Formula & Symmetry & Functional & Result \\
\hline
ε-tantalum(III) nitride & P-62m, no. 189 & DFT-r2SCAN & conventional cell volume (6 atoms) 68.16 Å³ \\
Sc2Mn3Fe & Cmcm & DFT-r2SCAN & conventional cell volume (24 atoms) 383.5 Å³ \\
ordered BaCa2PSb0.5As0.5 & I4mm, no. 107 & DFT-r2SCAN & conventional cell volume (20 atoms) 749.5 Å³; volume per atom 37.47 Å³ \\
SrLiSb & P4/nmm, no. 129 & MS0 & conventional cell volume (6 atoms) 167.2 Å³ \\